First-principles data

Ag2PdF7 (C2/c)
functional: HSE06
largest magnitude of the magnetisation integrated over one Ag-centred atomic sphere: 0.29 Bohr magnetons
largest magnitude of the magnetisation integrated over one F-centred atomic sphere: 0.21 Bohr magnetons

ordered TiGe1.5Si0.5 (C2221)
functional: r2SCAN
incompressibility: 128 GPa

Al4GeO8 (C2/m), interstitial O, in the growth that favours it most
functional: r2SCAN with HSE06 band edges
charge-state +1 formation energy (EF at the VB maximum): 2.15 eV
charge-state 0 formation energy (EF at the VB maximum): 3.48 eV
charge-state -1 formation energy (EF at the VB maximum): 5.96 eV
charge-state -2 formation energy (EF at the VB maximum): 9.04 eV

Ba2Mn2OSe2F2 (101) surface (I4/mmm), outermost layer half a plane of Se, subsurface Mn, from the bulk band edges
functional: HSE06
surface EA: 2.82 eV

AgSn2Sb3 (P-3m1)
functional: r2SCAN
rigidity modulus: 22 GPa
Young's modulus (Y): 59 GPa

TiAl3(112)/Sr3SiO5(110) stack
functional: r2SCAN+rVV10
remark: this method failed a lab check: work of separation
ideal work of separation: 1.20 J m-2

NbCoGa (P-62m)
functional: r2SCAN
4d-projected electron count per Nb site in the occupied bands: 4.3
Nb 4d-band center vs. EF (occupied states): -2.77 eV
3d-projected electron count per Co site in the occupied bands: 7.8
Co 3d-band center vs. EF (occupied states): -2.32 eV
4s-projected electron count per Ga site in the occupied bands: 1.1
Ga 4s-band center vs. EF (occupied states): -7.54 eV

Im-3m Mo(111) on P-3c1 Mg4Ta2O9(0001)
functional: r2SCAN+rVV10 with HSE06 band edges
remark: this method failed a lab check: a barrier's change between two metals on one substrate
n-type barrier height: 1.54 eV
p-type barrier height: 4.35 eV